C4H24Cl2N8NiO8Se4 (P-1) was studied in rVV10, where its shear modulus (Hill average) equals 9.52 GPa, its Young's modulus (Hill average) equals 24.56 GPa, its largest spin moment on one atom equals 1.489 μB and its Poisson's ratio (Hill average) equals 0.290.

Within PET-OMAD-S (machine-learned potential), orthorhombic ordered GaP₀.₈As₀.₂ (Imm2) is found to have a shear modulus (Hill average) of 43.77 GPa, a Young's modulus (Hill average) of 109.9 GPa, a Poisson's ratio (Hill average) of 0.255, a Vickers hardness (empirical estimate) of 6.609 GPa, a longitudinal speed of sound in a polycrystal of 5.494 km/s and a transverse speed of sound in a polycrystal of 3.148 km/s.

tetragonal Mo₂IrNi (I4/mmm) was studied in PET-OMat-S (machine-learned potential), where its shear modulus (Hill average) equals 112.4 GPa, its Young's modulus (Hill average) equals 295.5 GPa, its elastic constant C11 equals 337.8 GPa, its elastic constant C12 equals 240.3 GPa, its elastic constant C13 equals 215.4 GPa and its elastic constant C33 equals 375.1 GPa.

tetragonal CaIn₂O₄ (I4/mmm) was studied in r²SCAN+D3(BJ) (remark: doubtful: the cell is unstable against strain in DFT), where its shear modulus (Hill average) equals 41.33 GPa, its Young's modulus (Hill average) equals 113.2 GPa, its elastic constant C11 equals 258.4 GPa, its elastic constant C12 equals 45.26 GPa, its elastic constant C13 equals 91.55 GPa and its elastic constant C33 equals 358.6 GPa.

K2GaAlO4 (P2/m) was studied in MACE-MPA-0 (machine-learned potential), where its shear modulus (Hill average) equals 64.22 GPa, its Young's modulus (Hill average) equals 161.7 GPa, its Poisson's ratio (Hill average) equals 0.259, its longitudinal speed of sound in a polycrystal equals 6.919 km/s, its transverse speed of sound in a polycrystal equals 3.947 km/s and its elastic Debye temperature equals 570.0 K.

Within r2SCAN, cubic UPtCu₄ (F4̄3m) is found to have a shear modulus (Hill average) of 70.31 GPa, a Young's modulus (Hill average) of 186.6 GPa, an elastic constant C11 of 268.5 GPa, an elastic constant C12 of 135.8 GPa and an elastic constant C44 of 73.05 GPa.

Cu2GeTe3 (Cm) was studied in MACE-MPA-0 (machine-learned potential), where its shear modulus (Hill average) equals 13.63 GPa, its Young's modulus (Hill average) equals 36.87 GPa, its Poisson's ratio (Hill average) equals 0.352, its longitudinal speed of sound in a polycrystal equals 3.220 km/s, its transverse speed of sound in a polycrystal equals 1.538 km/s and its elastic Debye temperature equals 169.6 K.

Within PBEsol, orthorhombic CaMg₂CdTe₃Se (Immm) is found to have a shear modulus (Hill average) of 28.18 GPa, a Young's modulus (Hill average) of 71.35 GPa, a highest zone-centre vibration of the computed cell of 220.7 cm⁻¹, a Poisson's ratio (Hill average) of 0.266, a longitudinal speed of sound in a polycrystal of 4.118 km/s and a transverse speed of sound in a polycrystal of 2.326 km/s.

Within PET-OMat-S (machine-learned potential), tetragonal Sc₂PdAl₄Ge₂ (I4/mmm) is found to have a shear modulus (Hill average) of 39.82 GPa, a Young's modulus (Hill average) of 104.0 GPa, an elastic constant C11 of 136.1 GPa, an elastic constant C12 of 52.04 GPa, an elastic constant C13 of 66.16 GPa and an elastic constant C33 of 172.5 GPa.

orthorhombic CaSnTi₂O₆ (Amm2) was studied in PET-OMAD-S (machine-learned potential), where its shear modulus (Hill average) equals 50.65 GPa, its Young's modulus (Hill average) equals 128.5 GPa, its Poisson's ratio (Hill average) equals 0.268, its longitudinal speed of sound in a polycrystal equals 5.864 km/s, its transverse speed of sound in a polycrystal equals 3.300 km/s and its elastic Debye temperature equals 470.8 K.

orthorhombic VNb₂CN₂ (Amm2) was studied in PET-OMat-S (machine-learned potential), where its shear modulus (Hill average) equals 202.8 GPa, its Young's modulus (Hill average) equals 497.9 GPa, its Poisson's ratio (Hill average) equals 0.227, its longitudinal speed of sound in a polycrystal equals 8.874 km/s, its transverse speed of sound in a polycrystal equals 5.272 km/s and its elastic Debye temperature equals 793.8 K.

Within PET-OMAD-S (machine-learned potential), Na2MgCdAs2 (P-4m2) is found to have a shear modulus (Hill average) of 18.83 GPa, a Young's modulus (Hill average) of 47.81 GPa, an elastic constant C11 of 75.30 GPa, an elastic constant C12 of 11.44 GPa, an elastic constant C13 of 18.92 GPa and an elastic constant C33 of 62.30 GPa.